Simulation summary

tetragonal Hf5NbZn4 in P4/mmm
functional: r²SCAN
bare plasma frequency ωpl: 3.48 eV
root-mean-square Fermi velocity: 3.57 ×10⁵ m/s
ρ0λ product: 15.8 ×10⁻¹⁶ Ω m²
minimum plasma frequency: 1.66 eV
largest principal plasma frequency: 4.10 eV
ρλ along the most favorable axis: 11.8 ×10⁻¹⁶ Ω m²

orthorhombic BaLaAg4 in Pmmm
functional: r²SCAN
bare plasma frequency ωpl: 3.97 eV
root-mean-square Fermi velocity: 4.40 ×10⁵ m/s
ρ0λ product: 15.4 ×10⁻¹⁶ Ω m²
minimum plasma frequency: 3.15 eV
largest principal plasma frequency: 4.44 eV
ρλ along the most favorable axis: 13.4 ×10⁻¹⁶ Ω m²

tetragonal Ti2MoRh in P4/mmm
functional: r²SCAN
bare plasma frequency ωpl: 4.62 eV
root-mean-square Fermi velocity: 3.87 ×10⁵ m/s
ρ0λ product: 10.1 ×10⁻¹⁶ Ω m²
minimum plasma frequency: 4.08 eV
largest principal plasma frequency: 4.86 eV
ρλ along the most favorable axis: 8.84 ×10⁻¹⁶ Ω m²

B19 MoPt
functional: r²SCAN
bare plasma frequency ωpl: 5.07 eV
root-mean-square Fermi velocity: 4.60 ×10⁵ m/s
ρ0λ product: 10.0 ×10⁻¹⁶ Ω m²
minimum plasma frequency: 3.53 eV
largest principal plasma frequency: 6.21 eV
ρλ along the most favorable axis: 7.41 ×10⁻¹⁶ Ω m²

tetragonal La2TiIr3P4 in P-4m2
functional: r²SCAN
bare plasma frequency ωpl: 2.93 eV
root-mean-square Fermi velocity: 5.12 ×10⁵ m/s
ρ0λ product: 34.0 ×10⁻¹⁶ Ω m²
minimum plasma frequency: 0.58 eV
largest principal plasma frequency: 3.57 eV
ρλ along the most favorable axis: 23.4 ×10⁻¹⁶ Ω m²

monoclinic Sc2Ti4Ge3N3 in C2/c
functional: r²SCAN
bare plasma frequency ωpl: 3.31 eV
root-mean-square Fermi velocity: 3.46 ×10⁵ m/s
ρ0λ product: 17.6 ×10⁻¹⁶ Ω m²
minimum plasma frequency: 2.12 eV
largest principal plasma frequency: 3.82 eV
ρλ along the most favorable axis: 14.3 ×10⁻¹⁶ Ω m²

orthorhombic ScTi2NiCu2Al3 in Amm2
functional: r²SCAN
bare plasma frequency ωpl: 2.90 eV
root-mean-square Fermi velocity: 2.89 ×10⁵ m/s
ρ0λ product: 18.0 ×10⁻¹⁶ Ω m²
minimum plasma frequency: 2.29 eV
largest principal plasma frequency: 3.60 eV
ρλ along the most favorable axis: 11.9 ×10⁻¹⁶ Ω m²

hexagonal SrCaCu4Ge2 in P-6m2
functional: r²SCAN
bare plasma frequency ωpl: 4.71 eV
root-mean-square Fermi velocity: 7.47 ×10⁵ m/s
ρ0λ product: 17.6 ×10⁻¹⁶ Ω m²
minimum plasma frequency: 2.56 eV
largest principal plasma frequency: 5.48 eV
ρλ along the most favorable axis: 13.6 ×10⁻¹⁶ Ω m²

orthorhombic Ti4MnGa3 in Pmm2
functional: r²SCAN
bare plasma frequency ωpl: 2.94 eV
root-mean-square Fermi velocity: 2.83 ×10⁵ m/s
ρ0λ product: 17.6 ×10⁻¹⁶ Ω m²
minimum plasma frequency: 0.88 eV
largest principal plasma frequency: 4.53 eV
ρλ along the most favorable axis: 7.96 ×10⁻¹⁶ Ω m²

orthorhombic V4Mn3Co in Pmmm
functional: r²SCAN
bare plasma frequency ωpl: 3.53 eV
root-mean-square Fermi velocity: 3.38 ×10⁵ m/s
ρ0λ product: 15.0 ×10⁻¹⁶ Ω m²
minimum plasma frequency: 3.19 eV
largest principal plasma frequency: 4.01 eV
ρλ along the most favorable axis: 11.8 ×10⁻¹⁶ Ω m²

Ba3Au4Al2 in C2/m
functional: r²SCAN
bare plasma frequency ωpl: 2.71 eV
root-mean-square Fermi velocity: 4.01 ×10⁵ m/s
ρ0λ product: 30.0 ×10⁻¹⁶ Ω m²
minimum plasma frequency: 1.94 eV
largest principal plasma frequency: 3.24 eV
ρλ along the most favorable axis: 20.7 ×10⁻¹⁶ Ω m²

hexagonal Rh2Ga in P6_3/mmc
functional: r²SCAN
bare plasma frequency ωpl: 5.00 eV
root-mean-square Fermi velocity: 4.75 ×10⁵ m/s
ρ0λ product: 9.64 ×10⁻¹⁶ Ω m²
minimum plasma frequency: 4.01 eV
largest principal plasma frequency: 6.54 eV
ρλ along the most favorable axis: 5.53 ×10⁻¹⁶ Ω m²

Ti6Ga2C in Fm-3m
functional: r²SCAN
bare plasma frequency ωpl: 2.28 eV
root-mean-square Fermi velocity: 1.86 ×10⁵ m/s
ρ0λ product: 20.1 ×10⁻¹⁶ Ω m²
charge-current spin polarization Pj: 1 %

rhombohedral La3Pt4 in R-3
functional: r²SCAN
bare plasma frequency ωpl: 2.47 eV
root-mean-square Fermi velocity: 3.39 ×10⁵ m/s
ρ0λ product: 30.2 ×10⁻¹⁶ Ω m²
minimum plasma frequency: 2.07 eV
largest principal plasma frequency: 3.12 eV
ρλ along the most favorable axis: 21.1 ×10⁻¹⁶ Ω m²

triclinic Sr4CoIr3O12 in P-1
functional: r2SCAN+U
bare plasma frequency ωpl: 0.88 eV
root-mean-square Fermi velocity: 1.63 ×10⁵ m/s
ρ0λ product: 114 ×10⁻¹⁶ Ω m²
minimum plasma frequency: 0.66 eV
largest principal plasma frequency: 1.19 eV
ρλ along the most favorable axis: 74.1 ×10⁻¹⁶ Ω m²

hexagonal Ca3Al5 in P6_3/mmc
functional: r²SCAN
bare plasma frequency ωpl: 3.58 eV
root-mean-square Fermi velocity: 6.03 ×10⁵ m/s
ρ0λ product: 23.8 ×10⁻¹⁶ Ω m²
minimum plasma frequency: 3.34 eV
largest principal plasma frequency: 3.69 eV
ρλ along the most favorable axis: 22.8 ×10⁻¹⁶ Ω m²

monoclinic La2Co2In2C in C2/m
functional: r²SCAN
bare plasma frequency ωpl: 2.73 eV
root-mean-square Fermi velocity: 3.05 ×10⁵ m/s
ρ0λ product: 21.9 ×10⁻¹⁶ Ω m²
minimum plasma frequency: 1.91 eV
largest principal plasma frequency: 3.44 eV
ρλ along the most favorable axis: 14.5 ×10⁻¹⁶ Ω m²

triclinic V6GaAl2 in P-1
functional: r²SCAN
bare plasma frequency ωpl: 2.21 eV
root-mean-square Fermi velocity: 1.79 ×10⁵ m/s
ρ0λ product: 20.1 ×10⁻¹⁶ Ω m²
minimum plasma frequency: 1.99 eV
largest principal plasma frequency: 2.38 eV
ρλ along the most favorable axis: 18.0 ×10⁻¹⁶ Ω m²

Li4Cu3Cr3Sb2O16 in Cm
functional: r2SCAN+U
bare plasma frequency ωpl: 0.47 eV
root-mean-square Fermi velocity: 0.85 ×10⁵ m/s
ρ0λ product: 211 ×10⁻¹⁶ Ω m²
minimum plasma frequency: 0.34 eV
largest principal plasma frequency: 0.54 eV
ρλ along the most favorable axis: 171 ×10⁻¹⁶ Ω m²

orthorhombic YZn in Cmcm
functional: r²SCAN
bare plasma frequency ωpl: 3.76 eV
root-mean-square Fermi velocity: 3.84 ×10⁵ m/s
ρ0λ product: 14.5 ×10⁻¹⁶ Ω m²
minimum plasma frequency: 2.91 eV
largest principal plasma frequency: 4.49 eV
ρλ along the most favorable axis: 10.9 ×10⁻¹⁶ Ω m²

La6SeBr8 in R-3
functional: r2SCAN+rVV10
bare plasma frequency ωpl: 3.08 eV
root-mean-square Fermi velocity: 4.64 ×10⁵ m/s
ρ0λ product: 26.1 ×10⁻¹⁶ Ω m²
minimum plasma frequency: 0.27 eV
largest principal plasma frequency: 3.77 eV
ρλ along the most favorable axis: 17.5 ×10⁻¹⁶ Ω m²

Ca4Ag5Ge3 in Cm
functional: r²SCAN
bare plasma frequency ωpl: 2.48 eV
root-mean-square Fermi velocity: 3.96 ×10⁵ m/s
ρ0λ product: 39.9 ×10⁻¹⁶ Ω m²
minimum plasma frequency: 1.51 eV
largest principal plasma frequency: 3.34 eV
ρλ along the most favorable axis: 22.9 ×10⁻¹⁶ Ω m²

orthorhombic Mn5Rh6Sb in Immm
functional: r²SCAN
bare plasma frequency ωpl: 3.55 eV
root-mean-square Fermi velocity: 3.80 ×10⁵ m/s
ρ0λ product: 16.6 ×10⁻¹⁶ Ω m²
minimum plasma frequency: 3.03 eV
largest principal plasma frequency: 3.84 eV
ρλ along the most favorable axis: 14.9 ×10⁻¹⁶ Ω m²

hexagonal Y5Ni3 in P6_3/mcm
functional: r²SCAN
bare plasma frequency ωpl: 2.49 eV
root-mean-square Fermi velocity: 2.38 ×10⁵ m/s
ρ0λ product: 19.8 ×10⁻¹⁶ Ω m²
minimum plasma frequency: 2.13 eV
largest principal plasma frequency: 3.08 eV
ρλ along the most favorable axis: 13.0 ×10⁻¹⁶ Ω m²